Compound & Space group & Functional & Result \\
\hline
ScCoAl4 & Cmcm & DFT-r2SCAN & mean Sc Bader volume 11.9 Å3; mean Co Bader volume 28.5 Å3; mean Al Bader volume 13.8 Å3 \\
La₆CoPd₂ & P2₁/c & DFT-r2SCAN & mean La Bader volume 30.6 Å3; mean Co Bader volume 23.6 Å3; mean Pd Bader volume 33.6 Å3 \\
ordered Hf₀.₅Zr₀.₅Pt₂Al & P6̄m2 & DFT-r2SCAN & mean Hf Bader volume 13.0 Å3; mean Zr Bader volume 13.0 Å3; mean Pt Bader volume 24.5 Å3; mean Al Bader volume 6.2 Å3 \\
Ta₂VSe₂S₄ & Cm & r²SCAN+rVV10 & mean Ta Bader volume 12.7 Å3; mean V Bader volume 9.9 Å3; mean Se Bader volume 25.9 Å3; mean S Bader volume 23.7 Å3 \\
La₂ZnAl₂ & C2/m & DFT-r2SCAN & mean La Bader volume 26.2 Å3; mean Zn Bader volume 24.3 Å3; mean Al Bader volume 25.6 Å3 \\
ordered Ba₀.₂₅Sr₀.₇₅O & Pm3̄m & DFT-r2SCAN & mean Ba Bader volume 23.0 Å3; mean Sr Bader volume 17.7 Å3; mean O Bader volume 17.6 Å3 \\
Tm₂AlSi₂ & Immm & DFT-r2SCAN & mean Tm Bader volume 16.2 Å3; mean Al Bader volume 14.1 Å3; mean Si Bader volume 25.3 Å3 \\
Li₂Ni₃RhO₈ & C2/m & r²SCAN+U & mean Li Bader volume 3.2 Å3; mean Ni Bader volume 7.3 Å3; mean Rh Bader volume 11.1 Å3; mean O Bader volume 12.2 Å3 \\
NpCr₂Si₂C & P4/mmm & DFT-r2SCAN & mean Np Bader volume 19.3 Å3; mean Cr Bader volume 10.0 Å3; mean Si Bader volume 17.3 Å3; mean C Bader volume 10.8 Å3 \\
PaO2F & P3m1 & DFT-r2SCAN & mean Pa Bader volume 15.3 Å3; mean O Bader volume 15.1 Å3; mean F Bader volume 11.8 Å3 \\
Rb₃Na₂UF₉ & P3̄m1 & r²SCAN+U & mean Rb Bader volume 26.5 Å3; mean Na Bader volume 7.8 Å3; mean U Bader volume 17.4 Å3; mean F Bader volume 17.4 Å3 \\
C17H6F4I2N2O & P-1 & r²SCAN+rVV10 & mean C Bader volume 9.7 Å3; mean H Bader volume 6.6 Å3; mean O Bader volume 18.7 Å3; mean N Bader volume 15.2 Å3; mean I Bader volume 42.5 Å3; mean F Bader volume 15.3 Å3 \\
C15 PrFe₂ & Fd3̄m & DFT-r2SCAN & mean Pr Bader volume 20.0 Å3; mean Fe Bader volume 16.8 Å3 \\
C14H18BrNO3S & P-1 & r²SCAN+rVV10 & mean C Bader volume 9.2 Å3; mean H Bader volume 6.5 Å3; mean O Bader volume 16.8 Å3; mean N Bader volume 10.8 Å3; mean S Bader volume 6.0 Å3; mean Br Bader volume 34.5 Å3 \\
TbV₄Fe₈ & I4/mmm & DFT-r2SCAN & mean Tb Bader volume 16.2 Å3; mean V Bader volume 11.6 Å3; mean Fe Bader volume 14.2 Å3 \\
Ca₃As₂F & C2/c & DFT-r2SCAN & mean Ca Bader volume 14.4 Å3; mean As Bader volume 41.8 Å3; mean F Bader volume 15.0 Å3 \\